First-principles data

Crystal  Space group  Case  Method  Result
Co3Pt5  Cmmm  -  r2SCAN+DMFT at 600 K with a fixed double counting  proportion of states on the magnetic ions at the poorer edge of the DMFT band gap, defined as 0 if the gap is absent or set by a broad band 0.00 %; electronic heat capacity coefficient by DMFT 119.2 mJ/(mol K²)
La2Ni2Si  Immm  -  r2SCAN+rVV10, harmonic, at constant volume  constant-volume heat capacity at 298 K (r2SCAN, harmonic approximation) 119.5 J/(mol K)
Y2RuB6  Pbam  -  r²SCAN  energy above the convex hull 0.0 meV per atom; E_coh 6.47 eV atom⁻¹; D(EF) 0.09 per eV per atom; bare linear specific-heat coefficient γb 1.80 mJ/(mol K²); density 5.92 g cm⁻³
Zr3Nb3N4  R32  using the Zr3Mo3N4 cell parameters  PBEsol+DMFT  electronic specific-heat coefficient γ 13.15 mJ/(mol K²)
Sr2MgPd3As4  P-4m2  -  r²SCAN  energy above the convex hull 42 meV per atom; E_coh 3.79 eV atom⁻¹; D(EF) 0.29 per eV per atom; bare linear specific-heat coefficient γb 6.9 mJ/(mol K²); density 6.59 g cm⁻³
LaAgNiZn  R3m  -  PBEsol+DMFT  electronic specific-heat coefficient γ 7.128 mJ/(mol K²)
Hf4SnPN2  P-6m2  -  r²SCAN  energy above the convex hull 111 meV per atom; E_coh 6.53 eV atom⁻¹; D(EF) 0.27 per eV per atom; bare linear specific-heat coefficient γb 5.04 mJ/(mol K²); density 11.84 g cm⁻³; energy of formation including the spin-orbit interaction -1.320 eV atom⁻¹
Ni3S  C2/m  P = 10 GPa  PBEsol+DMFT  electronic specific-heat coefficient γ 13.484 mJ/(mol K²)